crystal & symmetry & theory & result \\
\hline
CaCoRuB2 & I-4m2, #119 & r2SCAN meta-GGA & mean Ca Bader volume 13.7 Å3; mean Co Bader volume 13.1 Å3; mean Ru Bader volume 18.3 Å3; mean B Bader volume 12.5 Å3 \\
ScMg2Co & P4mm, #99 & r2SCAN meta-GGA & mean Sc Bader volume 13.2 Å3; mean Mg Bader volume 16.6 Å3; mean Co Bader volume 30.0 Å3 \\
Hf4C2N & C2/m & r2SCAN meta-GGA & mean Hf Bader volume 14.4 Å3; mean C Bader volume 13.5 Å3; mean N Bader volume 12.6 Å3 \\
NbNi4Zn3 & R-3m & r2SCAN meta-GGA & mean Nb Bader volume 12.9 Å3; mean Ni Bader volume 12.6 Å3; mean Zn Bader volume 11.7 Å3 \\
Ag3BiSe3 & R-3 & r2SCAN+rVV10 & mean Ag Bader volume 20.2 Å3; mean Bi Bader volume 23.0 Å3; mean Se Bader volume 28.1 Å3 \\
K2Ge3As3 & Pnnm & r2SCAN+rVV10 & mean K Bader volume 22.6 Å3; mean Ge Bader volume 23.4 Å3; mean As Bader volume 33.6 Å3 \\
La2Sn3Bi3 & Pmmm, #47 & r2SCAN+rVV10 & mean La Bader volume 23.4 Å3; mean Sn Bader volume 29.5 Å3; mean Bi Bader volume 32.7 Å3 \\
CaAg2Zn & Cmcm, #63 & r2SCAN meta-GGA & mean Ca Bader volume 15.0 Å3; mean Ag Bader volume 25.7 Å3; mean Zn Bader volume 19.4 Å3 \\
C18H17N3OS & P-1, #2 & r2SCAN+rVV10 & mean C Bader volume 9.8 Å3; mean H Bader volume 6.5 Å3; mean O Bader volume 17.6 Å3; mean N Bader volume 14.2 Å3; mean S Bader volume 21.3 Å3 \\
SrAu2Ge & Cmcm, #63 & r2SCAN meta-GGA & mean Sr Bader volume 18.1 Å3; mean Au Bader volume 25.7 Å3; mean Ge Bader volume 18.4 Å3 \\
CsK5F6 & C2/m, #12 & r2SCAN meta-GGA & mean Cs Bader volume 33.7 Å3; mean K Bader volume 19.9 Å3; mean F Bader volume 18.3 Å3 \\
K4ReN3 & C2/c, #15 & r2SCAN meta-GGA & mean K Bader volume 22.1 Å3; mean Re Bader volume 24.8 Å3; mean N Bader volume 22.5 Å3 \\